Within r2SCAN+rVV10, CsRb2TaPo4 (I-42m) is found to have an electron effective mass for density of states calculations of 0.92 m_e, an effective density of states in the conduction band at 300 K of 2.2e+19 cm^-3, a ΔE to next CB of 0.00 eV, a mh* of 0.86 m_e, a mh* (DOS) of 0.79 m_e and a VB effective density of states at 300 K of 1.8e+19 cm^-3.
Na2LaInCl6 (R3) was studied in r2SCAN+rVV10, where its electron effective mass for density of states calculations equals 33 m_e, its effective density of states in the conduction band at 300 K equals 4.9e+21 cm^-3, its ΔE to next CB equals 0.01 eV, its mh* equals 6.4 m_e, its mh* (DOS) equals 7.7 m_e and its VB effective density of states at 300 K equals 5.4e+20 cm^-3.
Within r2SCAN, CaZn3(CO3)4 (R32) is found to have an electron effective mass for density of states calculations of 1.7 m_e, an effective density of states in the conduction band at 300 K of 5.5e+19 cm^-3, a ΔE to next CB of 0.64 eV, a mh* of 3.4 m_e, a mh* (DOS) of 3.4 m_e and a VB effective density of states at 300 K of 1.6e+20 cm^-3.
Within r2SCAN, HfZr3O8 (P-1) is found to have an electron effective mass for density of states calculations of 2.7 m_e, an effective density of states in the conduction band at 300 K of 1.1e+20 cm^-3, a ΔE to next CB of 0.21 eV, a mh* of 2.5 m_e, a mh* (DOS) of 4.0 m_e and a VB effective density of states at 300 K of 2e+20 cm^-3.
CaLaSbTe (R3m) was studied in r2SCAN+rVV10, where its electron effective mass for density of states calculations equals 0.88 m_e, its effective density of states in the conduction band at 300 K equals 2.1e+19 cm^-3, its ΔE to next CB equals 1.57 eV, its mh* equals 0.66 m_e, its mh* (DOS) equals 0.98 m_e and its VB effective density of states at 300 K equals 2.4e+19 cm^-3.
Within r2SCAN+rVV10, NaPuH2Br8 (P-1) is found to have an electron effective mass for density of states calculations of 23 m_e, an effective density of states in the conduction band at 300 K of 2.7e+21 cm^-3, a separation between the lowest conduction band and the next one of the same spin of 0.15 eV, a mh* of 11 m_e, a mh* (DOS) of 10 m_e and a VB effective density of states at 300 K of 8.4e+20 cm^-3.
Rb2PdTe3O12 (R-3m) was studied in r2SCAN, where its electron effective mass for density of states calculations equals 4.7 m_e, its effective density of states in the conduction band at 300 K equals 2.6e+20 cm^-3, its ΔE to next CB equals 0.35 eV, its mh* equals 3.6 m_e, its mh* (DOS) equals 8.2 m_e and its VB effective density of states at 300 K equals 5.8e+20 cm^-3.
Zr2ON2 (P1) was studied in r2SCAN, where its electron effective mass for density of states calculations equals 0.67 m_e, its effective density of states in the conduction band at 300 K equals 1.4e+19 cm^-3, its ΔE to next CB equals 0.66 eV, its mh* equals 1.7 m_e, its mh* (DOS) equals 2.5 m_e and its VB effective density of states at 300 K equals 9.7e+19 cm^-3.